Computed values

We ran r2SCAN+rVV10 on Hg5Sn2F12 (P-1) and found that its average volume per atom is 17.3 A^3/atom.